{"formula": "C20H18FeO", "sg": "P21", "xc": "r2SCAN+rVV10", "energy above the ground-state hull [meV atom⁻¹]": 252, "cohesive energy per atom [eV atom⁻¹]": 5.07, "crystallographic density Dx [g/cm3]": 1.53}
{"formula": "HgCu2I3Br", "sg": "No. 8", "xc": "r2SCAN+rVV10", "energy above the ground-state hull [meV atom⁻¹]": 19, "cohesive energy per atom [eV atom⁻¹]": 2.41, "crystallographic density Dx [g/cm3]": 6.08, "formation enthalpy with spin-orbit coupling [eV atom⁻¹]": -0.277}
{"formula": "Zn2HgCl6", "sg": "No. 15", "xc": "r2SCAN+rVV10", "energy above the ground-state hull [meV atom⁻¹]": 27, "cohesive energy per atom [eV atom⁻¹]": 2.53, "crystallographic density Dx [g/cm3]": 4.03, "formation enthalpy with spin-orbit coupling [eV atom⁻¹]": -1.201}
{"formula": "SnHfK2Te4", "sg": "No. 10", "xc": "r2SCAN+rVV10", "energy above the ground-state hull [meV atom⁻¹]": 0.0, "cohesive energy per atom [eV atom⁻¹]": 3.71, "crystallographic density Dx [g/cm3]": 5.45, "formation enthalpy with spin-orbit coupling [eV atom⁻¹]": -0.947}
{"formula": "Sc2TmK3S6", "sg": "No. 12", "xc": "r2SCAN", "remark": "4f levels left out", "energy above the ground-state hull [meV atom⁻¹]": 4, "crystallographic density Dx [g/cm3]": 3.32}
{"formula": "IrCsO4", "sg": "No. 15", "xc": "r2SCAN", "energy above the ground-state hull [meV atom⁻¹]": 19, "cohesive energy per atom [eV atom⁻¹]": 4.20, "crystallographic density Dx [g/cm3]": 5.39, "formation enthalpy with spin-orbit coupling [eV atom⁻¹]": -1.015}
{"formula": "rubidium hexafluoroantimonate", "sg": "No. 148", "xc": "r2SCAN", "energy above the ground-state hull [meV atom⁻¹]": 0.0, "cohesive energy per atom [eV atom⁻¹]": 3.86, "crystallographic density Dx [g/cm3]": 4.14, "formation enthalpy with spin-orbit coupling [eV atom⁻¹]": -2.783}
{"formula": "Ag3Cu2F7", "sg": "I4/mmm", "xc": "r2SCAN+U", "energy above the ground-state hull [meV atom⁻¹]": 51, "crystallographic density Dx [g/cm3]": 6.13}
{"formula": "RhSi2O13P3", "sg": "No. 150", "xc": "r2SCAN", "energy above the ground-state hull [meV atom⁻¹]": 6, "cohesive energy per atom [eV atom⁻¹]": 5.60, "crystallographic density Dx [g/cm3]": 3.05}
{"formula": "FeZnMg30O32", "sg": "No. 123", "xc": "r2SCAN+U", "energy above the ground-state hull [meV atom⁻¹]": 5, "crystallographic density Dx [g/cm3]": 3.78}
{"formula": "Ti2Sr5N6", "sg": "No. 15", "xc": "r2SCAN", "energy above the ground-state hull [meV atom⁻¹]": 35, "cohesive energy per atom [eV atom⁻¹]": 4.89, "crystallographic density Dx [g/cm3]": 4.27}
{"formula": "NpTlLiF6", "sg": "No. 163", "xc": "r2SCAN+U", "energy above the ground-state hull [meV atom⁻¹]": 86, "crystallographic density Dx [g/cm3]": 5.67}